Computed values

formula  space group  system  method  remark  result  observed
LaNiGeN  P4/nmm  (100) facet, d_slab = 7.6 Å  optB88-vdW  -  work function 2.76 eV  -
Fe5Ir7  Cmmm  (061) surface  r2SCAN meta-GGA  -  E_surf 2.36 J/m²  -
Ta2RuCoNi4  Cmmm  -  SevenNet-l3i5 (machine-learned potential)  -  V/N 12.9 Å³/atom  -
HfO2  Pca21  -  HSE06 hybrid DFT  -  calculated width of the largest electronic gap close to E_F 6.008 eV; calculated E_gap (HOMO-LUMO) 6.008 eV  HfO2 (phase not stated): band gap = 5.68 eV
BiScGeO5  C2/c  -  r2SCAN meta-GGA  -  average QTAIM charge of Bi 2.01 e; average QTAIM charge of Sc 2.14 e; average QTAIM charge of Ge 2.44 e; average QTAIM charge of O -1.32 e  -
CaPbScIn  F-43m  -  HSE06 hybrid DFT  -  V/N 26.4 Å³/atom  -
SrAl2Sb2  R-3m  valence-band holes  r²SCAN+SOC  The undoped crystal's own electrons and holes change the coefficient by 10 μV/K or more up to 10¹⁸ per cm³ at 300 K, up to 10¹⁹ at 600 K and up to 10¹⁹ at 900 K, and the second set's often at heavier doping and lower temperature too. Those values, of which some even have their sign reversed, hang on the gap, and on giving electrons and holes the same relaxation time. r2SCAN usually makes a gap too narrow. HSE06 gives these bands a gap of 0.29 eV  thermopower S with 1e+18 carriers/cm³ at 900 K -48 μV K⁻¹; thermopower S with 1e+20 carriers/cm³ at 900 K 97 μV K⁻¹  -
Ag3Au3Sn2  R3m  constrained to the Ag3Cu3Sn2 lattice  TPSS  -  electronic DOS in a window of about ±0.2 eV centered on the Fermi energy 0.243 states/eV per atom  -
AuIn2Bi  P-3m1  -  r²SCAN+rVV10  -  mass density 10.14 g/cm^3; E_coh 3.10 eV/atom; density of states at the Fermi level 0.354 per eV per atom  -
BaPt3Ga5  Cmcm  -  r2SCAN meta-GGA  -  color coordinate L* 78; a* coordinate in CIELAB color space 7; b* 9; chroma (C*_ab) 11  -
C8H13CdCl2N5O4  P-1  Cl-site vacancy, 2i site at (0.49, 0.65, 0.1), in equilibrium with the host's decomposition products  r²SCAN+rVV10 with HSE06 band edges  -  defect formation energy of the +1 charge state for E_F at the valence band edge -1.13 eV; defect formation energy of the 0 charge state for E_F at the valence band edge 2.06 eV; defect formation energy of the -1 charge state for E_F at the valence band edge 4.69 eV  -
In15SnBi4  P4/mmm  -  r²SCAN+rVV10  -  In 5s orbital occupancy per atom 1.4; DOS-weighted average of E − E_F over occupied In 5s states -4.42 eV; In 5p orbital occupancy per atom 1.6; DOS-weighted average of E − E_F over occupied In 5p states -3.74 eV; Sn 5s orbital occupancy per atom 1.6; DOS-weighted average of E − E_F over occupied Sn 5s states -6.50 eV  -
zinc antimonite  P42/mbc  -  r²SCAN+SOC  -  spin splitting ΔE_VB 0.00 meV; α (VB spin splitting) 0.00 eV Å; SOC-induced conduction-band spin splitting 0.00 meV; spin-splitting strength α in the conduction band 0.00 eV Å  -
Ba4Se3Te  I4/mmm  -  PET-OMAD-S (machine-learned potential)  -  G_VRH 19.03 GPa; polycrystalline Young's modulus (Hill) 48.50 GPa; C11 83.70 GPa; C12 11.46 GPa; C13 11.57 GPa; C33 85.34 GPa  -
Cs2Rb2CdP2  R-3m  -  r²SCAN+rVV10  -  energy above the ground-state hull 10 meV/atom; E_coh 2.11 eV/atom; mass density 3.47 g/cm^3  -
Au3SnP7  P21/m  H interstitial, at the allowed chemical potentials that minimize its formation energy  r²SCAN with HSE06 band edges  -  defect formation energy at mid-gap 1.54 eV  -
film of hexagonal ZrTe(10-11) on monoclinic Nb2O5(100)  -  -  r²SCAN+rVV10  this method failed a lab check: work of separation  ideal work of separation (W_sep) 2.30 J/m²  -
Ba2Pd  Pnnm  -  r2SCAN meta-GGA  -  imaginary part of the interband dielectric function at 0.5 eV 26; imaginary part of the interband dielectric function at 0.75 eV 29; imaginary part of the interband dielectric function at 1 eV 25; imaginary part of the interband dielectric function at 1.25 eV 22; imaginary part of the interband dielectric function at 1.5 eV 22; imaginary part of the interband dielectric function at 2 eV 7.2  -
W2Ta  Cmcm  constrained to the W2Mo lattice  r2SCAN meta-GGA  -  lowest Γ-point phonon frequency excluding acoustic modes (imaginary reported as negative) 130.4 1/cm  -
CsMnCl3  Pm-3m  -  r²SCAN+U+rVV10 and HSE06  -  high-frequency dielectric constant 3.15; ionic contribution to the dielectric constant 5.81; refractive index (RI) 1.78; birefringence Δn 0.000; reflectance R (hν < E_g) 0.078; electronic polarizability volume 13.2 Å³ per formula unit  CsMnCl3 (I, R-3m): refractive index = 1.7197 (at 629 nm, along c)
CaY2ZrO6  R3  Y on the Ca site  r²SCAN with HSE06 band edges  -  free-to-bound emission linewidth at 300 K (hole capture in charge state 0) 0.65 eV  -
Sr2NiPtO6  Cm  -  r²SCAN+U  -  Ni spin moment magnitude (with SOC) 1.65 μB; Pt spin moment magnitude (with SOC) 0.41 μB; O spin moment magnitude (with SOC) 0.11 μB  -
thortveitite-type calcium pyroarsenate  -  -  r2SCAN meta-GGA  -  average nearest-neighbor distance at the 4-coordinate As site 1.688 Å  -
InTe  -  neutral Te vacancy in a sheet, 36-atom cell  r2SCAN meta-GGA  -  E_vac − E_CBM 4.61 eV  -
Zn5O8H8Br6  P-1  -  r²SCAN+rVV10 with independent particles and HSE06's gap, at 589 nm  -  birefringence at 589 nm (if below the direct band gap) 2.245; sub-direct-gap refractive index n(589 nm) 2.70  -
Y8PtSb3Te4  R-3m  121Sb Mössbauer spectroscopy  r²SCAN+rVV10  -  chemical isomer shift of antimony with respect to InSb 1.59 mm/s; signed quadrupole coupling constant (QCC) of Sb -0.79 mm/s; zz component of the Sb electric-field-gradient tensor in its principal axis system 1.81 ×10²¹ V/m²; EFG asymmetry (Sb) 0.26  -
In2HfO5  Cmcm  (001) surface, 10.7 Å film  HSE06 hybrid DFT  -  surface ionization energy 6.87 eV  -
film of cubic NiAl(110) on hexagonal BeO(10-10)  -  -  r²SCAN+rVV10  this method failed a lab check: work of separation  ideal work of separation (W_sep) 0.586 J/m²  -
PKU-5 (Al4B6O15)  -  -  r2SCAN meta-GGA  -  α_e 1.82; conduction-band polaron binding energy 208 meV; polaron effective mass m*_p (electron) 0.87 m_0; hole Fröhlich coupling constant 5.40; mean longitudinal optical phonon energy 112 meV  -
SnCl3Br  Pmn21  -  TM  -  calculated band-gap energy 3.08 eV  -
La2MgVO6  P21/c  -  r²SCAN+U  -  stiffness matrix element C11 306 GPa; stiffness matrix element C12 105 GPa; stiffness matrix element C13 113 GPa; stiffness matrix element C22 229 GPa; stiffness matrix element C23 86.5 GPa; stiffness matrix element C33 280 GPa  -
Sc8CoZn2  C2/m  -  r2SCAN meta-GGA  -  average QTAIM charge of Sc 1.14 e; average QTAIM charge of Co -3.64 e; average QTAIM charge of Zn -2.74 e  -